First-principles data

r2SCAN shifted to the HSE06 gap predicts that Y2Cr3O12 in P-1 has an onset of direct absorption at 1 per μm of 3.48 eV, a calculated onset above band gap of 0.18 eV, an onset of direct absorption at 10 per μm of 3.80 eV, a direct absorption at 589 nm of 0.00 per μm and an efficiency of an ideal solar cell 0.5 μm thick by direct absorption of 1.3 %.

r2SCAN+rVV10 shifted to the HSE06 gap gives SbBO3 in C2/c, No. 15 an onset of direct absorption at 1 per μm of 4.78 eV, a calculated onset above band gap of 0.02 eV, an onset of direct absorption at 10 per μm of 4.89 eV, a direct absorption at 589 nm of 0.00 per μm and an efficiency of an ideal solar cell 0.5 μm thick by direct absorption of 0.0 %.

r2SCAN+rVV10 shifted to the HSE06 gap predicts that C17H10Br2F2N6 in P2_1/m, No. 11 has an onset of direct absorption at 1 per μm of 3.61 eV, a calculated onset above band gap of 0.06 eV, an onset of direct absorption at 10 per μm of 4.12 eV, a direct absorption at 589 nm of 0.00 per μm and an efficiency of an ideal solar cell 0.5 μm thick by direct absorption of 0.8 %.

r2SCAN+rVV10 shifted to the HSE06 gap predicts that BaSmCl5 in C2/c (remark: 4f levels left out) has an onset of direct absorption at 1 per μm of 5.61 eV, a calculated onset above band gap of 0.30 eV, an onset of direct absorption at 10 per μm of 6.49 eV, a direct absorption at 589 nm of 0.00 per μm and an efficiency of an ideal solar cell 0.5 μm thick by direct absorption of 0.0 %.

r2SCAN shifted to the HSE06 gap + spin-orbit coupling gives Pb(PF6)Br in P1, No. 1 an onset of direct absorption at 1 per μm of 3.88 eV, a calculated onset above band gap of 0.24 eV, an onset of direct absorption at 10 per μm of 3.88 eV, a direct absorption at 589 nm of 0.00 per μm and an efficiency of an ideal solar cell 0.5 μm thick by direct absorption of 0.1 %.

r2SCAN+rVV10 shifted to the HSE06 gap gives cupric perrhenate (CuRe2O8) in P-1, No. 2 an onset of direct absorption at 1 per μm of 3.78 eV, a calculated onset above band gap of 0.08 eV, an onset of direct absorption at 10 per μm of 5.45 eV, a direct absorption at 589 nm of 0.00 per μm and an efficiency of an ideal solar cell 0.5 μm thick by direct absorption of 0.3 %.

r2SCAN shifted to the HSE06 gap gives NaNbO2F2 in P2_1/c, No. 14 an onset of direct absorption at 1 per μm of 5.13 eV, a calculated onset above band gap of 0.15 eV, an onset of direct absorption at 10 per μm of 5.29 eV, a direct absorption at 589 nm of 0.00 per μm and an efficiency of an ideal solar cell 0.5 μm thick by direct absorption of 0.0 %.

r2SCAN+U shifted to the HSE06 gap gives HgCdNiF6 in P-31c, No. 163 an onset of direct absorption at 1 per μm of 4.36 eV, a calculated onset above band gap of 0.88 eV, an onset of direct absorption at 10 per μm of 5.46 eV, a direct absorption at 589 nm of 0.00 per μm and an efficiency of an ideal solar cell 0.5 μm thick by direct absorption of 0.1 %.

r2SCAN shifted to the HSE06 gap predicts that Bi3HfNbO9 in P2_1, No. 4 has an onset of direct absorption at 1 per μm of 4.33 eV, a calculated onset above band gap of 0.20 eV, an onset of direct absorption at 10 per μm of 4.82 eV, a direct absorption at 589 nm of 0.00 per μm and an efficiency of an ideal solar cell 0.5 μm thick by direct absorption of 0.0 %.

r2SCAN shifted to the HSE06 gap predicts that SrPrIO6 in P-31c, No. 163 (remark: 4f levels left out) has an onset of direct absorption at 1 per μm of 4.95 eV, a calculated onset above band gap of 0.48 eV, an onset of direct absorption at 10 per μm of 5.36 eV, a direct absorption at 589 nm of 0.00 per μm and an efficiency of an ideal solar cell 0.5 μm thick by direct absorption of 0.0 %.

r2SCAN shifted to the HSE06 gap predicts that CrVO4-type InPO4 in Cmcm has an onset of direct absorption at 1 per μm of 6.20 eV, a calculated onset above band gap of 1.74 eV, an onset of direct absorption at 10 per μm of 6.98 eV, a direct absorption at 589 nm of 0.00 per μm and an efficiency of an ideal solar cell 0.5 μm thick by direct absorption of 0.0 %.

r2SCAN+rVV10 shifted to the HSE06 gap gives C12H21CuN2Si in P-1 an onset of direct absorption at 1 per μm of 4.29 eV, a calculated onset above band gap of 0.00 eV, an onset of direct absorption at 10 per μm of 4.32 eV, a direct absorption at 589 nm of 0.00 per μm and an efficiency of an ideal solar cell 0.5 μm thick by direct absorption of 0.0 %.

r2SCAN shifted to the HSE06 gap predicts that CsAg(BF4)2 in R-3, No. 148 has an onset of direct absorption at 1 per μm of 8.88 eV, a calculated onset above band gap of 2.84 eV, an onset of direct absorption at 10 per μm of 9.53 eV, a direct absorption at 589 nm of 0.00 per μm and an efficiency of an ideal solar cell 0.5 μm thick by direct absorption of 0.0 %.

r2SCAN+rVV10 shifted to the HSE06 gap gives MgCdSeS in P3m1, No. 156 an onset of direct absorption at 1 per μm of 2.80 eV, a calculated onset above band gap of 0.03 eV, an onset of direct absorption at 10 per μm of 3.97 eV, a direct absorption at 589 nm of 0.00 per μm and an efficiency of an ideal solar cell 0.5 μm thick by direct absorption of 6.9 %.

r2SCAN shifted to the HSE06 gap predicts that Mg3WN4 in Pmn2_1, No. 31 has an onset of direct absorption at 1 per μm of 4.98 eV, a calculated onset above band gap of 0.15 eV, an onset of direct absorption at 10 per μm of 5.06 eV, a direct absorption at 589 nm of 0.00 per μm and an efficiency of an ideal solar cell 0.5 μm thick by direct absorption of 0.0 %.

r2SCAN shifted to the HSE06 gap gives LaAs3O9 in Cmcm an onset of direct absorption at 1 per μm of 3.77 eV, a calculated onset above band gap of 0.82 eV, an onset of direct absorption at 10 per μm of 4.78 eV, a direct absorption at 589 nm of 0.00 per μm and an efficiency of an ideal solar cell 0.5 μm thick by direct absorption of 0.7 %.